Compound & Space group & System & Functional & Result \\
\hline
LiNdO2 & P21/c & - & DFT-r2SCAN & lattice thermal conductivity in its best direction at 300 K by the Boltzmann equation in r2SCAN 3.44 W/(m K) \\
orthorhombic CaPb2O3 & #62 & - & r²SCAN+rVV10 & lattice thermal conductivity in its best direction at 300 K by the Boltzmann equation in r2SCAN 6.55 W/(m K) \\
monoclinic Sr3Ta2O8 & #15 & - & DFT-r2SCAN & lattice thermal conductivity in its best direction at 300 K by the Boltzmann equation in r2SCAN 4.46 W/(m K) \\
orthorhombic BeGe2O5 & #58 & temperature: 300 & DFT-r2SCAN & lattice thermal conductivity in its best direction at 300 K by the Boltzmann equation in r2SCAN 20.86 W/(m K); mean lattice thermal conductivity with one isotope of each element at 300 K by the Boltzmann equation in r2SCAN 18.66 W/(m K); share of the heat-carrying phonons' scattering that is by four-phonon collisions at 300 K by the Boltzmann equation in r2SCAN 5.9 %; free path beyond which half of the heat is carried at 300 K by the Boltzmann equation in r2SCAN 109.8 nm; lattice thermal conductivity along a at 300 K by the Boltzmann equation in r2SCAN 14.98 W/(m K); lattice thermal conductivity along b at 300 K by the Boltzmann equation in r2SCAN 18.49 W/(m K) \\
tetragonal ZnGa2GeN4 & #121 & temperature: 300, grain: 2 & DFT-r2SCAN & lattice thermal conductivity in its best direction at 300 K by the Boltzmann equation in r2SCAN 91.96 W/(m K); mean lattice thermal conductivity with one isotope of each element at 300 K by the Boltzmann equation in r2SCAN 98.13 W/(m K); share of the heat-carrying phonons' scattering that is by four-phonon collisions at 300 K by the Boltzmann equation in r2SCAN 3.4 %; free path beyond which half of the heat is carried at 300 K by the Boltzmann equation in r2SCAN 355.2 nm; lattice thermal conductivity along a at 300 K by the Boltzmann equation in r2SCAN 87.01 W/(m K); lattice thermal conductivity along b at 300 K by the Boltzmann equation in r2SCAN 87.01 W/(m K) \\
Sb2OSe2 & C2/m & - & r²SCAN+rVV10 & lattice thermal conductivity in its best direction at 300 K by the Boltzmann equation in r2SCAN 4.48 W/(m K) \\